| Crystal | Symmetry | Case | Functional | E_surf [J m-2] |
|---|---|---|---|---|
| NbTaP2(010) slab | Cm | 8.3 Å film | PBEsol | 3.04 |